Simulation summary

Task: estimate the r²SCAN result for 155Gd Mössbauer spectroscopy of Gd2Ti3Ge4 (Pnma, #62).
Answer: Gd IS (vs. SmPd3 source) 0.47 mm/s, quadrupolar coupling constant at the Gd nucleus 1.94 mm/s, Vzz at the Gd nucleus 4.42 ×10²¹ V/m² and electric field gradient asymmetry η at the gadolinium nucleus 0.46

Task: estimate the r²SCAN result for 155Gd Mössbauer spectroscopy of Gd2MgO2Se2 (P42/nmc, #137).
Answer: Gd IS (vs. SmPd3 source) 0.51 mm/s, quadrupolar coupling constant at the Gd nucleus 6.09 mm/s, Vzz at the Gd nucleus 13.8 ×10²¹ V/m² and electric field gradient asymmetry η at the gadolinium nucleus 0.04